Computed values

RbHgTe (No. 44) | r2SCAN+rVV10 | wavelength at the reflectance minimum: 400 nm | dip reflectance: 25 %
Hf$_{3}$CP$_{2}$ (No. 164) | r2SCAN meta-GGA | wavelength at the reflectance minimum: 540 nm | dip reflectance: 34 %
MnRh4Ir (Cmmm) | r2SCAN meta-GGA | wavelength at the reflectance minimum: 430 nm | dip reflectance: 71 %
Mg$_{3}$Ga$_{2}$Sn (No. 123) | r2SCAN meta-GGA | wavelength at the reflectance minimum: 490 nm | dip reflectance: 67 %